At the PET-OMat-S (machine-learned potential) level, Zn3SSeTe (P3m1, trigonal) shows a unit cell volume of 146.3 Å³ and a number of atoms in the cell of 6.
According to r2SCAN+rVV10, Cs2Ta3SnSb4 (R-3m) has a unit cell volume (hexagonal axes, 30 atoms) of 912.0 Å³.
At the r²SCAN level, rock-salt GeS shows a unit cell volume (8 atoms) of 156.6 Å³.
At the PET-MAD-S 1.6 (machine-learned potential) level, Al2InGa3As4N2 (Cm) shows a unit cell volume of 452.5 Å³ and a number of formula units Z of 2.
According to PBEsol, rock-salt TaC has a unit cell volume of 87.78 Å³ and a number of atoms in the cell of 8.
At the r²SCAN level, Ti5CN4 (Immm, orthorhombic) shows a unit cell volume (20 atoms) of 192.0 Å³.
At the PBEsol level, FeNb2O6 (P42/mnm, tetragonal) shows a unit cell volume (Z = 2) of 203.4 Å³.
At the r2SCAN+rVV10 level, MnGe2 (I4/mcm, tetragonal) shows a unit cell volume (Z = 4) of 177.1 Å³.
At the PBEsol level, GeS2 (P3121) shows a unit cell volume (9 atoms) of 202.8 Å³.
At the r²SCAN level, LiBaN (Pnma, orthorhombic) shows a unit cell volume (12 atoms) of 222.7 Å³.
According to r2SCAN+rVV10, RbFeSe2 (I-42d, tetragonal) has a unit cell volume (16 atoms) of 470.7 Å³ and a volume per atom of 29.42 Å³.
At the r2SCAN+rVV10+SOC level, orthorhombic CsPbBr3 (Pnma, orthorhombic) shows a unit cell volume (Z = 4) of 735.5 Å³.